First-principles data

NaLiHgF6 (P312)
functional: HSE06 hybrid DFT
volume of the conventional unit cell: 123.4 Å³
number of atoms in the cell: 9

InZn₃Ca₂ (Cm)
functional: r²SCAN+D3(BJ)-ATM
unit cell volume (Z = 2): 262.6 Å³

GaScYN₃ (P3m1)
functional: AM05
cell volume (Z = 1): 70.12 Å³

Ti2MoB6 (P6/mmm)
functional: GGA-PBEsol
cell volume V (Z = 1): 75.65 Å³

rutile GeO₂
functional: WC
volume of the conventional unit cell (6 atoms): 56.97 Å³
volume per atom: 9.495 Å³

Ge₈Cd₂SeS₅Te₄ (Cm)
functional: GGA-PBEsol
unit cell volume: 899.0 Å³
number of formula units Z: 2

Ag₃Cu₃La₂Sr (P-62m)
functional: r2SCAN meta-GGA
unit cell volume (9 atoms): 209.6 Å³

Ga₃Rb (I-4m2)
functional: SevenNet-0+D3(BJ) (machine-learned potential)
volume of the unit cell: 596.2 Å³
number of atoms in the cell: 24
volume per atom: 24.84 Å³